{"compound": "La6BiP2S3", "space_group": "C2/m", "method": "r²SCAN+rVV10", "N(E_F) [per eV per atom]": 0.37}
{"compound": "YMn3Ni2", "space_group": "Cmmm", "method": "r2SCAN", "N(E_F) [per eV per atom]": 0.62}
{"compound": "Ca3Pd4Sn2P2", "space_group": "P-3m1", "method": "r2SCAN", "N(E_F) [per eV per atom]": 0.23}
{"compound": "LaAuGe3", "space_group": "Cmcm", "method": "r2SCAN", "N(E_F) [per eV per atom]": 0.37}
{"compound": "BaRh2Sn2", "space_group": "P2_1/c", "method": "r2SCAN", "N(E_F) [per eV per atom]": 0.44}
{"compound": "Ni2Pd8Al", "space_group": "C2/m", "method": "r2SCAN", "N(E_F) [per eV per atom]": 0.75}
{"compound": "NbRh6Ga5", "space_group": "Immm", "method": "r2SCAN", "N(E_F) [per eV per atom]": 0.34}
{"compound": "HfZrAu4", "space_group": "P4/mmm", "method": "r2SCAN", "N(E_F) [per eV per atom]": 0.39}
{"compound": "Zr2AuAl2", "space_group": "C2/m", "method": "r2SCAN", "N(E_F) [per eV per atom]": 0.42}
{"compound": "Mg2ZnAl3", "space_group": "Cm", "method": "r2SCAN", "N(E_F) [per eV per atom]": 0.22}
{"compound": "AgAu2SnTe4", "space_group": "I-42m", "method": "r²SCAN+rVV10", "N(E_F) [per eV per atom]": 0.44}
{"compound": "HfNi5", "space_group": "P6/mmm", "method": "r2SCAN", "N(E_F) [per eV per atom]": 0.78}
{"compound": "SmCo9Si4", "space_group": "I4/mcm", "method": "r2SCAN", "N(E_F) [per eV per atom]": 0.35}
{"compound": "La2Pt4GaGe3", "space_group": "P-4m2", "method": "r2SCAN", "N(E_F) [per eV per atom]": 0.50}
{"compound": "ScCo8", "space_group": "I4/mmm", "method": "r2SCAN", "N(E_F) [per eV per atom]": 0.50}
{"compound": "PdCuAg14", "space_group": "Amm2", "method": "r2SCAN", "N(E_F) [per eV per atom]": 0.30}
{"compound": "Mg3WRh4", "space_group": "I4/mmm", "method": "r2SCAN", "N(E_F) [per eV per atom]": 0.22}
{"compound": "NiCr3S6", "space_group": "R-3", "method": "r2SCAN", "N(E_F) [per eV per atom]": 0.43}
{"compound": "Ti6TaIn", "space_group": "R-3m", "method": "r2SCAN", "N(E_F) [per eV per atom]": 1.00}
{"compound": "BaMg5", "space_group": "P6/mmm", "method": "r2SCAN", "N(E_F) [per eV per atom]": 0.56}
{"compound": "SrIn3Bi3", "space_group": "P2_1/m", "method": "r²SCAN+rVV10", "N(E_F) [per eV per atom]": 0.42}
{"compound": "La4Pt2Cu5", "space_group": "P2/m", "method": "r2SCAN", "N(E_F) [per eV per atom]": 0.60}
{"compound": "CaRu2Si2", "space_group": "Fddd", "method": "r2SCAN", "N(E_F) [per eV per atom]": 0.19}
{"compound": "Ba2Mg16In", "space_group": "R3m", "method": "r2SCAN", "N(E_F) [per eV per atom]": 0.45}